BaCuAs in P6₃/mmc | r2SCAN meta-GGA | magnetic moment per formula unit 0.00 μB
Gd₂AgGa₂Al₅ in P4mm | PBE+U | total spin moment per formula unit 0.00 μB